* SrMgF₄ (Cmc2₁, orthorhombic): DFT (r2SCAN) optical dielectric constant calculated with r2SCAN 2.10
* B1 MgSe: DFT (r2SCAN) optical dielectric constant calculated with r2SCAN 5.76 [measured: electronic permittivity = 5.95 (rock-salt)]
* CaCu₂O₄ (I4₁/a, tetragonal): DFT (r2SCAN) optical dielectric constant calculated with r2SCAN 8.11
* Sm3AuO6 (P-1): DFT (r2SCAN) optical dielectric constant calculated with r2SCAN 4.75
* KScSiO4 (Pnma): DFT (r2SCAN) optical dielectric constant calculated with r2SCAN 3.17
* Be6Al4Si8C11N4 (P3m1): DFT (r2SCAN) optical dielectric constant calculated with r2SCAN 5.98
* CdGa₂GeN₄ (I4̄2m, tetragonal): DFT (r2SCAN) optical dielectric constant calculated with r2SCAN 5.99
* MnAlSi (I4mm, tetragonal): DFT (r2SCAN) optical dielectric constant calculated with r2SCAN 18.95